DFT results

Compound	Space group	Method	Result
NbTlOBr4	C2, No. 5	r2SCAN + spin-orbit coupling	undoped Seebeck coefficient at 600 K in the density-of-states scattering model 670 μV/K; undoped Seebeck coefficient at 900 K in the density-of-states scattering model 399 μV/K
NpHgPb2O6	R3, No. 146	r²SCAN	V/N 15.8 Å³ per atom